SrAg2P4O12 (space group P4/nbm), P 2p3/2 core level / HSE06 hybrid DFT / binding energy relative to the valence band maximum: 131.87 eV
tetragonal SrAg6Sb2 (space group P4/mmm, no. 123) / r2SCAN meta-GGA / unscreened intraband plasma energy: 5.04 eV / smallest principal Drude plasma energy ħω_p: 4.58 eV / lowest plasmon energy: 9.45 eV / LSPR quality factor −ε′/ε″ (λ = 633 nm): 0.46 / solar absorptivity of the opaque material: 44 %
ZrPd (space group Cmcm) / RPBE / unit cell dimension a: 3.398 Å / unit cell dimension b: 10.491 Å / c: 4.415 Å
monoclinic Bi2MgMnO6 (space group C2/c, no. 15) / HSE06, on the structure from r2SCAN+U, of the electrons alone, at long wavelengths / n: 2.477 / refractive index anisotropy (Δn): 0.101
trigonal KNaTeO3·3H2O (space group P31c, no. 159) / r2SCAN meta-GGA / maximum longitudinal piezoelectric coefficient e_33*: 0.35 C m⁻² / effective d_33 along the optimum direction: 11.3 pC/N / maximum shear piezoelectric response d_shear: 11.8 pC/N / magnitude of the piezoelectric charge constant under hydrostatic pressure: 5.0 pC/N / maximum g_33 over all directions: 233 mV m/N / max. coupling kt²: 6.0 %
trigonal Rb3AcV2O8 (space group P-3m1, no. 164) / r2SCAN shifted to the HSE06 gap / ordinary-ray index of refraction at a wavelength of 589 nm: 1.81 / n_c(589 nm): 1.87
monoclinic BaSr2NiO4 (space group C2/c, no. 15) / r2SCAN meta-GGA / lowest optical phonon frequency at Γ (imaginary shown as negative): -327.2 cm-1
tetragonal NaBO2 (space group I-42d, no. 122) / DFT (PBEsol) / lowest optical phonon frequency at Γ (imaginary shown as negative): 164.2 cm-1
monoclinic FeMo2S4 (space group C2/c, no. 15) / r2SCAN meta-GGA / E(VB) − E(VB−1) in the spin channel of the valence-band maximum: 0.05 eV
monoclinic Sr3SeO6 (space group P21/c, no. 14) / r2SCAN meta-GGA / vibrational free energy F_vib at T = 50 K: 60 meV per atom / vibrational free energy F_vib at T = 100 K: 58 meV per atom / vibrational free energy F_vib at T = 200 K: 46 meV per atom / vibrational free energy F_vib at T = 298 K: 27 meV per atom / vibrational free energy F_vib at T = 600 K: -70 meV per atom / vibrational free energy F_vib at T = 1000 K: -254 meV per atom
Zr2Ni3Si4 (space group P-3m1) / r2SCAN meta-GGA (remark: doubtful: the average over energy may be far from the value at the Fermi level itself, and can even change the other way) / electronic DOS in a window of about ±0.2 eV centered on the Fermi energy: 0.379 states/eV per atom
triclinic BaAl2(P2O7)2 (space group P-1, no. 2), N at the O position, site 2i at 0.32 0.37 0.24 / r2SCAN with HSE06 band edges / ZPL position for electron capture by a center of charge 0: 4.25 eV / E_rel (e⁻ capture at q = 0): 1.46 eV / average vibrational quantum for electron capture by a centre of charge 0: 91 meV / lower bound on the electron–phonon coupling strength (Huang–Rhys S) for electron capture at defect charge 0: 16.1 / classical electron capture barrier for charge state 0: 1.33 eV / photoluminescence peak energy for radiative recombination of a conduction-band electron with the defect in charge state 0: 2.79 eV